r2SCAN+U gives BiNiCrO5 (P-1) a m_e* along c of 1.2 m0, an electron mass in a direction 13° away from the perpendicular to the b–c plane of 4.4 m0 and an effective electron mass along b* of 30 m0.